DFT results

We ran r2SCAN+D3(BJ) on AlGaIn₂S₂Se₂ [Pm] and found that its volume of the conventional unit cell is 204.1 Å³, its number of formula units Z is 1 and its volume per atom is 25.52 Å³.
We ran DFT (LDA) on NaSc2SbO6 [R3] and found that its volume of the conventional unit cell (hexagonal axes, 30 atoms) is 350.0 Å³.
When AgAu₂ [I4/mmm] is calculated with PET-MAD-S 1.6 (machine-learned potential), the volume of the conventional unit cell is 106.0 Å³ and the number of formula units Z is 2.
When ordered In₀.₄Ga₀.₆As₀.₈Sb₀.₂ [R3m] is calculated with DFT-r2SCAN, the volume of the conventional unit cell (hexagonal axes, 30 atoms) is 789.3 Å³.
When CuO₃Sn₂ [Pmmn] is calculated with rev-vdW-DF2, the volume of the conventional unit cell (Z = 2) is 176.2 Å³.
When ordered Ba₀.₅Sr₀.₅TiO₃ [P4mm] is calculated with DFT-PBE, the volume of the conventional unit cell (10 atoms) is 128.1 Å³.
When P₂RbS₇Sn [C2] is calculated with r2SCAN+rVV10, the volume of the conventional unit cell (Z = 2) is 561.4 Å³.
When AlGaO₈Sb₂ [Cm] is calculated with DFT-PBEsol, the volume of the conventional unit cell is 293.3 Å³ and the number of formula units Z is 2.
We ran DFT-r2SCAN on Sc₂Y₅ [C2/c] and found that its volume of the conventional unit cell is 871.6 Å³ and its number of formula units Z is 4.
When Ba₃Co₂O₉Sc [P3̄m1] is calculated with CHGNet 0.3.0 (machine-learned potential), the volume of the conventional unit cell (Z = 1) is 200.4 Å³ and the volume per atom is 13.36 Å³.
We ran PBEsol+D3(BJ) on ordered InTe₀.₂₅Se₀.₅S₀.₂₅ [P3m1] and found that its volume of the conventional unit cell is 223.4 Å³, its number of atoms in the cell is 8 and its volume per atom is 27.93 Å³.
When Ca₂Ge₅Ir₃ [C2/c] is calculated with DFT-r2SCAN, the volume of the conventional unit cell is 722.8 Å³ and the number of atoms in the cell is 40.
When Al₂NbTi [I4̄m2] is calculated with DFT-r2SCAN, the volume of the conventional unit cell is 131.7 Å³ and the number of atoms in the cell is 8.
We ran WC on AsLa₄ [Pm3̄m] and found that its volume of the conventional unit cell is 191.1 Å³ and its number of atoms in the cell is 5.
When calcium nitride chloride (Ca₂NCl) [R3̄m] is calculated with DFT-r2SCAN, the volume of the conventional unit cell (hexagonal axes) is 227.2 Å³ and the number of atoms in the cell is 12.
When CrS₄SnTl [Pm] is calculated with r2SCAN+rVV10, the volume of the conventional unit cell (Z = 1) is 169.5 Å³.
We ran HSE12 on GeLi₂MgTe₄ [I4̄] and found that its volume of the conventional unit cell is 497.9 Å³ and its number of atoms in the cell is 16.
We ran DFT-r2SCAN on CuPt2ScO6 [Pm] and found that its volume of the conventional unit cell (Z = 2) is 224.6 Å³.
When Al₂CuIr [P6₃mc] is calculated with DFT-PBEsol, the volume of the conventional unit cell (8 atoms) is 115.5 Å³ and the volume per atom is 14.44 Å³.
We ran r2SCAN+rVV10 on Bi₄In₄Sn [I4/m] and found that its volume of the conventional unit cell (Z = 2) is 516.6 Å³.
We ran DFT-r2SCAN on AuO [P2₁/c] and found that its volume of the conventional unit cell is 118.2 Å³ and its number of formula units Z is 4.
When Ag₈O₂₇Ru₈ [P1] is calculated with DFT-r2SCAN, the volume of the conventional unit cell is 504.8 Å³ and the number of formula units Z is 1.
We ran DFT-r2SCAN on cubic titanium trialuminide and found that its volume of the conventional unit cell is 61.92 Å³, its number of formula units Z is 1 and its volume per atom is 15.48 Å³.
When ordered Ta₀.₅Nb₀.₅C [P3̄m1] is calculated with DFT-r2SCAN, the volume of the conventional unit cell (8 atoms) is 105.1 Å³ and the volume per atom is 13.13 Å³.